DFT results

r2SCAN run on molybdenum osmium boride (Mo2OsB2) (Pnnm) finished: imaginary part of the interband dielectric function at 0.5 eV = 102, imaginary part of the interband dielectric function at 0.75 eV = 82, imaginary part of the interband dielectric function at 1 eV = 59, imaginary part of the interband dielectric function at 1.25 eV = 46, imaginary part of the interband dielectric function at 1.5 eV = 36, imaginary part of the interband dielectric function at 2 eV = 29
r2SCAN run on Zr3GeC (Cmcm) finished: imaginary part of the interband dielectric function at 0.5 eV = 34, imaginary part of the interband dielectric function at 0.75 eV = 19, imaginary part of the interband dielectric function at 1 eV = 18, imaginary part of the interband dielectric function at 1.25 eV = 19, imaginary part of the interband dielectric function at 1.5 eV = 17, imaginary part of the interband dielectric function at 2 eV = 15
r2SCAN run on ScMnNi intermetallic (Imma) finished: imaginary part of the interband dielectric function at 3 eV = 14, imaginary part of the interband dielectric function at 5 eV = 6.9
r2SCAN run on platinum zinc antimonide (Pt15Zn4Sb) (P4/mmm) finished: imaginary part of the interband dielectric function at 0.5 eV = 80, imaginary part of the interband dielectric function at 0.75 eV = 51, imaginary part of the interband dielectric function at 1 eV = 41, imaginary part of the interband dielectric function at 1.25 eV = 37, imaginary part of the interband dielectric function at 1.5 eV = 38, imaginary part of the interband dielectric function at 2 eV = 31